{"formula": "cubic K2CuIO6", "sg": "Fm-3m", "xc": "r²SCAN", "cell volume [Å³]": 490.4, "number of atoms in the cell": 40, "volume per atom [Å³]": 12.26}
{"formula": "orthorhombic LiMnSiO4", "sg": "P212121", "xc": "r²SCAN", "cell volume [Å³]": 277.8, "number of formula units Z": 4}